Within PBEsol, monoclinic ordered SrPb$_2$Te$_{2.5}$S$_{0.5}$ (space group C2/m, monoclinic) is found to have a volume of 33 Å³ per atom.